Simulation summary

TaTi2N3 (P31m, #157) by r2SCAN meta-GGA → unit-cell volume (12 atoms) 149.2 Å³
Ba3TaF11 (Cmc21, #36) by r2SCAN+rVV10 → volume of the unit cell 914.4 Å³, number of formula units Z 4
In4AlSb2As3 (R3m, #160) by DFT (PBEsol) → volume of the conventional unit cell (hexagonal axes) 891.0 Å³, number of formula units Z 3
YIr3B2 (P6/mmm, #191) by r2SCAN meta-GGA → unit cell volume 80.22 Å³, number of formula units Z 1
Ta2MoB4 (Immm, #71) by DFT (PBEsol) → volume of the conventional unit cell (Z = 2) 140.1 Å³
PdSi3P4 (I-42m, #121) by SG4 → unit cell volume 287.1 Å³, number of formula units Z 2
rhenium (Cmcm, #63) by PET-OMat-S (machine-learned potential) → unit cell volume 60.16 Å³, number of atoms in the cell 4
Hg2Zn3STe4 (Cm) by DFT (PBEsol) → unit-cell volume (20 atoms) 573.0 Å³, volume per atom 28.65 Å³
La2Y3ScS9 (P3m1, #156) by HSE06 hybrid DFT → cell volume 357.6 Å³, number of formula units Z 1
NaPbSbTe3 (Pmn21, #31) by r2SCAN+rVV10 → conventional cell volume 387.5 Å³, number of formula units Z 2, volume per atom 32.29 Å³
orthorhombic nickel monogermanide (Pnma, #62) by DFT-LDA → cell volume V 101.3 Å³, number of formula units Z 4
Ba3Pd3Zn3Ga2Si (Cm, #8) by PET-OMAD-S (machine-learned potential) → unit-cell volume 564.2 Å³, number of atoms in the cell 24